Calculations on Si₀.₆₁Al₀.₁₅Mg₀.₁₃B₀.₁₁OxNy glass (N/(N+O) = 0.61) with r²SCAN+rVV10 (remark: a learned potential made the glass) yield a vibrational entropy at 300 K of 1.42 k_B per atom and a vibrational zero-point energy of 106 meV per atom.